[MACE-MPA-0 (machine-learned potential)] Ba2 Cd3 Mg1 Sb4 (C222): unit cell volume = 641.9 Å³, number of atoms in the cell = 20, volume per atom = 32.09 Å³
[GGA-PBEsol] BaCaTi2O6 (R3m): unit cell volume (hexagonal axes, 30 atoms) = 363.6 Å³
[r2SCAN+rVV10] Rb2KCd7TlIn3Sb13 (Cm): cell volume = 1772 Å³, number of formula units Z = 2
[GGA-PBEsol] CaIrO3-type Ga2O3 (Cmcm): volume of the conventional unit cell (20 atoms) = 185.4 Å³
[SevenNet-l3i5 (machine-learned potential)] nickel carbide (Ni3C) (P6322): unit cell volume = 78.82 Å³, number of atoms in the cell = 8
[r2SCANh] lithium manganese(III) oxide (LiMnO2) (P21/c): unit cell volume (Z = 4) = 141.3 Å³, volume per atom = 8.830 Å³
[GGA-PBEsol] LaY2Fe3Si6 (C2/m): unit cell volume = 396.5 Å³, number of formula units Z = 2
[Stillinger-Weber (force field)] Cd3 Se1 Te2 (Cmc21): unit cell volume = 761.9 Å³, number of formula units Z = 4